crystal & system & theory & remark & binding energy per unit area between the two layers [J m⁻²] \\
\hline
Bi$_2$S$_3$ & nanosheet, 2L, θ = 180°, S atop S & PET-OMat-S+D3(BJ) (machine-learned potential) & - & 0.173 \\
CdCl$_2$ & nanosheet, parallel bilayer, Cl-on-Cl stacking & DFT-LDA & - & 0.052 \\
WTe2 & sheet, two layers, turned 180°, Te over W & rev-vdW-DF2 & doubtful & 0.336 \\
PbSe & nanosheet, 180°-twisted bilayer with Pb in the hollow position & rev-vdW-DF2 & - & 0.299 \\